First-principles data

Q: What does r2SCAN give for InGaAl5As7 (R3m)?
A: The polycrystalline transverse sound velocity is 3.154 km/s and the Debye temperature derived from elastic moduli is 363.6 K.